1. Mg2CdO3 in #164: GGA-PBEsol lowest optical phonon at the zone centre (negative if imaginary) 127.0 cm⁻¹, mean linear thermal expansion coefficient at 300 K 11.70 10⁻⁶/K, thermal expansion coefficient across the c axis at 300 K 12.06 10⁻⁶/K, thermal expansion coefficient along the c axis at 300 K 10.98 10⁻⁶/K, mean Grüneisen parameter at 300 K 1.691, heat capacity at constant pressure at 300 K 123.24 J/(mol K)
2. Ti4C3N in Pm-3m: r²SCAN volume at 300 K 10.05 Å³/atom, density at 300 K 4.99 g/cm³, static bulk modulus 273 GPa, bulk modulus at 0 K 266 GPa, bulk modulus at 300 K 263 GPa, heat capacity at constant pressure at 300 K 139.2 J/(mol K)
3. Pd12PtAu3 in #123: r²SCAN energy above hull 4 meV/atom, cohesive energy 4.12 eV/atom, states at Fermi level 1.10 per eV per atom, unenhanced Sommerfeld coefficient 41.6 mJ/(mol K²), density 13.87 g/cm³, formation energy with spin-orbit coupling -0.053 eV/atom
4. Sc4PtNi2Ge in #166: PBEsol+DMFT electronic heat capacity coefficient γ 15.608 mJ/(mol K²)
5. Ti2Ru3Si in #65: r²SCAN energy above hull 68 meV/atom, cohesive energy 6.34 eV/atom, states at Fermi level 0.13 per eV per atom, unenhanced Sommerfeld coefficient 1.86 mJ/(mol K²), density 8.64 g/cm³
6. V2IrPd in Pmmn: r²SCAN energy above hull 84 meV/atom, cohesive energy 5.54 eV/atom, states at Fermi level 0.67 per eV per atom, unenhanced Sommerfeld coefficient 6.28 mJ/(mol K²), density 11.87 g/cm³, formation energy with spin-orbit coupling -0.401 eV/atom
7. CoAu5In2Bi2 in #156, at 2 GPa: PBEsol+DMFT electronic heat capacity coefficient γ 13.44 mJ/(mol K²)
8. CeThSn6 in #123: r²SCAN energy above hull 10 meV/atom, cohesive energy 4.16 eV/atom, states at Fermi level 0.72 per eV per atom, unenhanced Sommerfeld coefficient 13.60 mJ/(mol K²), density 8.47 g/cm³, formation energy with spin-orbit coupling -0.474 eV/atom